Task: estimate the DFT (PBEsol) result for Ti$_3$MgC (#221).
Answer: unit cell volume (Z = 1) 75.00 Å³ and volume per atom 15.00 Å³

Q: What does DFT (r2SCAN) give for Ca2BiCl (I41/amd)?
A: The cell volume (Z = 4) is 491.5 Å³.

Task: estimate the DFT (r2SCAN) result for MoBe$_4$C$_3$ (#194).
Answer: cell volume 120.8 Å³ and number of atoms in the cell 16

Q: What does OFR2 give for ZrCoZn (#63)?
A: The conventional cell volume (Z = 4) is 179.1 Å³ and the volume per atom is 14.93 Å³.